First-principles data

With PBEsol+DMFT, we obtain for trigonal dimolybdenum nitride (Mo₂N) [P3̄1m] a Sommerfeld coefficient γ of 5.598 mJ/(mol K²).